Calculated properties

Q: What does r²SCAN give for orthorhombic Dy$_{2}$Ni$_{3}$B$_{6}$ [Cmmm, no. 65]?
A: The ε$_{2}$ at 3 eV excluding the intraband (Drude) term is 12 and the ε$_{2}$ at 5 eV excluding the intraband (Drude) term is 6.2.

Q: What does r²SCAN give for tetragonal BaNiGa$_{6}$ [P4/mmm, no. 123]?
A: The ε$_{2}$ at 0.5 eV excluding the intraband (Drude) term is 66, the ε$_{2}$ at 0.75 eV excluding the intraband (Drude) term is 55, the ε$_{2}$ at 1 eV excluding the intraband (Drude) term is 35, the ε$_{2}$ at 1.25 eV excluding the intraband (Drude) term is 25, the ε$_{2}$ at 1.5 eV excluding the intraband (Drude) term is 18 and the ε$_{2}$ at 2 eV excluding the intraband (Drude) term is 19.

Task: estimate the r²SCAN result for Sc3RuSi3 [Pnma].
Answer: ε$_{2}$ at 3 eV excluding the intraband (Drude) term 14 and ε$_{2}$ at 5 eV excluding the intraband (Drude) term 9.4

Q: What does r²SCAN give for Y2ScMg [Imm2]?
A: The ε$_{2}$ at 3 eV excluding the intraband (Drude) term is 8.8 and the ε$_{2}$ at 5 eV excluding the intraband (Drude) term is 4.5.